Calculated properties

ZnHgCdTe3 (P3m1, no. 156) was studied in DFT (LDA), where its wavenumber of the lowest-lying optical phonon at the Brillouin zone centre (negative if imaginary) equals 22.41 cm-1.
WC-type CrC was studied in DFT-r2SCAN, where its bare plasma frequency ωpl equals 3.87 eV, its Fermi-surface rms average of vF equals 3.94 ×10⁵ m/s, its ρλ equals 13.7 ×10⁻¹⁶ Ω m², its smallest principal plasma frequency equals 3.64 eV, its maximum plasma frequency equals 4.30 eV and its resistivity–mean free path product along the best axis equals 11.2 ×10⁻¹⁶ Ω m².
Within DFT-r2SCAN, TiHf7O16 (P1, no. 1) is found to have a Fröhlich α for holes of 3.4 and an electron polaron coupling constant α of 8.4.
Ga2S2Te (I4_1md, no. 109) was studied in DFT-PBEsol, where its E_f equals -0.57 eV/atom.
Within DFT-r2SCAN, MgS (P42/mnm) (at 6 GPa) is found to have a calculated E_gap of 3.58 eV.
Al3Pd4La (R-3m, no. 166) was studied in DFT-r2SCAN, where its wavenumber of the lowest-lying optical phonon at the Brillouin zone centre (negative if imaginary) equals 77.00 cm-1.
Pu2O2S (P-3m1, no. 164) ([0001] axis strained uniaxially by +1.6%) was studied in optPBE-vdW, where its wavenumber of the lowest-lying optical phonon at the Brillouin zone centre (negative if imaginary) equals 76.10 cm-1.
C12H8Br2CoN4 (Pnnm, no. 58) was studied in r²SCAN+rVV10, where its E_f equals 0.02 eV/atom.